DFT results

- RuNbSb half-Heusler(100) surface: r²SCAN+rVV10 surface energy 2.47 J/m²
- Na2U3O20P4 in P-1, No. 2: r2SCAN meta-GGA n(O 2p) per atom summed over filled states 4.8, barycentre of the filled part of the O 2p band referenced to the valence band edge E_v -2.62 eV
- TaON(100) with a Ca2V2O7(101) overlayer: r²SCAN+rVV10 work of separation (WoS) 0.937 J/m², closest atomic contact across the interface 2.10 Å, interface dipole potential -1.61 eV
- Al3Ga2Sr in C2/m, No. 12: r2SCAN meta-GGA lightness (L*) 84, a* 0.00, yellowness (b*) -1, metric chroma C*_ab 1
- CuPt2Zr in P4/mmm, No. 123: r2SCAN meta-GGA shear modulus 49 GPa, E 136 GPa
- xenon (Xe) in P63/mmc, No. 194: HSE06+BSE E_b (lowest direct exciton) 1.554 eV, first bright exciton energy E_X 5.828 eV, refractive index n at 589 nm with electron-hole interaction 1.602 [lab value: Xe (fcc, Fm-3m): exciton binding energy = 1.02 eV (Wannier series Rydberg, fitted for n >= 2); Xe (solid, Fm-3m): refractive index = 1.443 (at 546.1 nm, solid at the triple point)]
- HfTi4N in C2/c, (310) surface: DFT (PBEsol) surface energy 2.36 J/m²
- Rb2U3O8(TeO3)2 in P-1, electrons: HSE06+SOC (remark: The electrons are so heavy that they may hop rather than move in bands, which the calculation assumes) thermoelectric power (TEP) at 900 K with doping of 1e+18 per cubic centimetre -804 μV K⁻¹, thermoelectric power (TEP) at 900 K with doping of 1e+19 per cubic centimetre -606 μV K⁻¹, thermoelectric power (TEP) at 900 K with doping of 1e+20 per cubic centimetre -407 μV K⁻¹, thermoelectric power (TEP) at 900 K with doping of 1e+21 per cubic centimetre -207 μV K⁻¹